Calculated properties

Calculations on free carriers (electrons) in Cu2CdGeTe2S2 (C2) with HSE06+SOC yield a maximum S²σ/τ at room temperature for abs(S) ≥ 100 μV/K of 1.4 ×10¹⁰ W/(m K² s) and a maximum S²σ/τ at 600 K for abs(S) ≥ 100 μV/K of 13 ×10¹⁰ W/(m K² s). Calculations on AgCuGa2Te2Se2 (C2) (300 K) with r2SCAN+rVV10 yield a median mean free path of heat carriers of 60 nm, a median velocity of the phonons responsible for heat conduction of 1.8 km/s and a median lifetime of the phonons responsible for heat conduction of 29 ps. With HSE06 hybrid DFT, we obtain for the inner-shell 1s electrons of O atoms in ordered Hg0.5Cd0.5O (C2/m) an E_B referred to the valence-band maximum (VBM) of 526.99 eV. With HSE06+SOC, we obtain for LaCuSe2 (P21/c) a 900 K thermoelectric power (TEP) without doping of -42 uV/K. Calculations on cubic Sc4C3(110)/cubic BeSe(110) with r2SCAN+rVV10 yield a shortest nearest-neighbour distance across the interface of 1.84 angstrom. With HSE06 hybrid DFT, we obtain for the SrNi2(AsO4)2 (0001) surface (R-3) (top layer a half-occupied layer of Sr, then O, from the bulk band edges) a surface ionization energy of 6.55 eV. Calculations on LaZnSiSb (Cmm2) with r2SCAN+rVV10 yield a net spin moment of 0.00 μ_B/atom. Calculations on La3CuSnSe7 (P63) with r2SCAN+rVV10 yield a c_v at 298 K of 0.250 kJ/(kg K).